Simulation summary

With PBE0, we obtain for ScGa3O6 [Pna21] a net magnetic moment of 0.00 μB per formula unit.
With r²SCAN+rVV10, we obtain for FeRh₅Ga₄ [P4/mmm] a net magnetic moment of 0.00 μB per formula unit.
With r²SCAN, we obtain for BaCrF₆ [Fm3̄m] (remark: another spin order may be lower) a net magnetic moment of 2.0 μB per formula unit.
With r²SCAN+U+rVV10, we obtain for Cs3Mn2Cl9 [P1] a net magnetic moment of 0.00 μB per formula unit.